[vdW-DF2] 1T-TiS2 [P-3m1, no. 164]: unit cell volume = 64.05 Å³, number of formula units Z = 1
[r²SCAN] monoclinic Pr2Ti2O7: conventional cell volume (44 atoms) = 553.5 Å³
[MACE-MPA-0 (machine-learned potential)] ordered RuGe0.5Si0.5 [P21, no. 4]: unit cell volume = 111.6 Å³, number of atoms in the cell = 8, volume per atom = 13.95 Å³
[r²SCAN+D3(BJ)] Al4InGaSe6 [Cm, no. 8]: cell volume V (Z = 2) = 612.3 Å³